orthorhombic Ba2SiO4 (Pnma), K on Ba's site, site 4c at 0.34 0.25 0.92; r²SCAN with HSE06 band edges (remark: further charges may be stable); emission width at 300 K (electron capture at charge 0) 0.71 eV
quartz-type AsBO₄, point defect Be_B; r²SCAN with HSE06 band edges (remark: further charges may be stable); emission width at 300 K (electron capture at charge 0) 0.81 eV
Zn₂TiO₄ (zinc titanium oxide) (P4₃22, no. 95), point defect Nb_Ti; r²SCAN with HSE06 band edges (remark: further charges may be stable); emission width at 300 K (hole capture at charge 0) 0.61 eV
LuTaO4 (I41/a), Lu on Ta's site; r²SCAN with HSE06 band edges (remark: further charges may be stable); emission width at 300 K (electron capture at charge -1) 0.64 eV
Ba₃BrInSe₄ (I4/mcm, no. 140), vanadium atom occupying an In lattice site; r²SCAN+rVV10 with HSE06 band edges; emission width at 300 K (electron capture at charge +1) 0.43 eV
Ag₂Mo₂O₇ (silver molybdenum oxide) (P1̄, no. 2), point defect V_O, Wyckoff position 2i (0.17, 0.05, 0.67); r²SCAN with HSE06 band edges (remark: further charges may be stable); emission width at 300 K (hole capture at charge +1) 0.61 eV
wurtzite InP (P63mc), O on P's site; r²SCAN+rVV10 with HSE06 band edges; emission width at 300 K (hole capture at charge 0) 0.21 eV
MgZnTe₂ (magnesium zinc telluride) (I4̄2d, no. 122), vanadium atom occupying a Mg lattice site; r²SCAN+rVV10 with HSE06 band edges; emission width at 300 K (electron capture at charge +1) 0.29 eV
Ga₂GeN₄Zn (I4̄2m, no. 121), point defect V_Zn; r²SCAN with HSE06 band edges; emission width at 300 K (electron capture at charge -1) 0.47 eV
FNdS (P4/nmm, no. 129), point defect Sᵢ; r²SCAN with HSE06 band edges; emission width at 300 K (electron capture at charge +1) 0.43 eV